Calculated properties

PBEsol run on cubic Mg₃HgS₄ (P-43m) finished: conventional cell volume = 185.5 Å³, number of atoms in the cell = 8
r²SCAN+SOC run on Sc4CS2 (Cmmm) finished: volume of the unit cell = 257.9 Å³, number of atoms in the cell = 14
PBEsol run on monoclinic Ag₂B₂S₂TeSe (C2) finished: unit cell volume (16 atoms) = 285.9 Å³
vdW-DF-cx run on hexagonal K₂Si₄O₉ (P6₃/m) finished: cell volume V (30 atoms) = 363.9 Å³
r²SCAN+rVV10 run on orthorhombic Hg₂AsCl (Pmma) finished: unit-cell volume = 221.8 Å³, number of formula units Z = 2
r²SCAN+U run on orthorhombic V₂SiO₄ (Imma) finished: volume of the conventional unit cell (56 atoms) = 572.3 Å³, volume per atom = 10.22 Å³
r2SCAN run on cubic Mg₆ZrS₈ (Fm-3m) finished: cell volume V = 1138 Å³, number of atoms in the cell = 60
r2SCAN run on hexagonal KCuSe (P6₃/mmc) finished: volume of the unit cell (Z = 2) = 144.5 Å³
LDA run on Ti2NiGa (P4/mmm) finished: unit-cell volume (Z = 1) = 54.18 Å³
AM05 run on TiSi3C4 (Pmm2) finished: cell volume V = 88.83 Å³, number of formula units Z = 1
HSE06 run on orthorhombic Ta₃GaC (Cmcm) finished: conventional cell volume = 291.4 Å³, number of atoms in the cell = 20, volume per atom = 14.57 Å³
HSE06 run on tetragonal Zn₄Si (I4/m) finished: cell volume V (Z = 2) = 152.2 Å³, volume per atom = 15.22 Å³